HSE06+SOC run on ScGaO3 (P63cm, hexagonal), electron carriers finished: Seebeck coefficient at 900 K and a carrier concentration of 1e+18 cm⁻³ = -528 uV/K, Seebeck coefficient at 900 K and a carrier concentration of 1e+19 cm⁻³ = -332 uV/K, Seebeck coefficient at 900 K and a carrier concentration of 1e+20 cm⁻³ = -155 uV/K
HSE06+SOC run on LiBaB3S6 (Cc), electrons finished: Seebeck coefficient at 900 K and a carrier concentration of 1e+18 cm⁻³ = -742 uV/K, Seebeck coefficient at 900 K and a carrier concentration of 1e+19 cm⁻³ = -543 uV/K, Seebeck coefficient at 900 K and a carrier concentration of 1e+20 cm⁻³ = -345 uV/K, Seebeck coefficient at 900 K and a carrier concentration of 1e+21 cm⁻³ = -143 uV/K
r²SCAN+SOC run on WMoO6 (R3m, rhombohedral), p-type transport finished: Seebeck coefficient at 900 K and a carrier concentration of 1e+18 cm⁻³ = 854 uV/K, Seebeck coefficient at 900 K and a carrier concentration of 1e+19 cm⁻³ = 656 uV/K, Seebeck coefficient at 900 K and a carrier concentration of 1e+20 cm⁻³ = 457 uV/K, Seebeck coefficient at 900 K and a carrier concentration of 1e+21 cm⁻³ = 259 uV/K
r²SCAN+SOC run on LaSiO3F (P-62c, hexagonal), p-type transport finished: Seebeck coefficient at 900 K and a carrier concentration of 1e+18 cm⁻³ = 795 uV/K, Seebeck coefficient at 900 K and a carrier concentration of 1e+19 cm⁻³ = 597 uV/K, Seebeck coefficient at 900 K and a carrier concentration of 1e+20 cm⁻³ = 398 uV/K, Seebeck coefficient at 900 K and a carrier concentration of 1e+21 cm⁻³ = 199 uV/K
r²SCAN+SOC run on La2OS2 (P21/c), electrons finished: Seebeck coefficient at 900 K and a carrier concentration of 1e+18 cm⁻³ = -768 uV/K, Seebeck coefficient at 900 K and a carrier concentration of 1e+19 cm⁻³ = -570 uV/K, Seebeck coefficient at 900 K and a carrier concentration of 1e+20 cm⁻³ = -371 uV/K, Seebeck coefficient at 900 K and a carrier concentration of 1e+21 cm⁻³ = -172 uV/K
r²SCAN+SOC run on LaGaO3 (Imma), electrons finished: Seebeck coefficient at 900 K and a carrier concentration of 1e+18 cm⁻³ = -532 uV/K, Seebeck coefficient at 900 K and a carrier concentration of 1e+19 cm⁻³ = -336 uV/K, Seebeck coefficient at 900 K and a carrier concentration of 1e+20 cm⁻³ = -154 uV/K
r²SCAN+SOC run on IOF3 (P212121, orthorhombic), p-type transport finished: Seebeck coefficient at 900 K and a carrier concentration of 1e+18 cm⁻³ = 733 uV/K, Seebeck coefficient at 900 K and a carrier concentration of 1e+19 cm⁻³ = 535 uV/K, Seebeck coefficient at 900 K and a carrier concentration of 1e+20 cm⁻³ = 338 uV/K, Seebeck coefficient at 900 K and a carrier concentration of 1e+21 cm⁻³ = 155 uV/K
HSE06+SOC run on Mg2GaSbN4 (Pmn21, orthorhombic), electron carriers finished: Seebeck coefficient at 900 K and a carrier concentration of 1e+18 cm⁻³ = -442 uV/K, Seebeck coefficient at 900 K and a carrier concentration of 1e+19 cm⁻³ = -249 uV/K, Seebeck coefficient at 900 K and a carrier concentration of 1e+20 cm⁻³ = -93 uV/K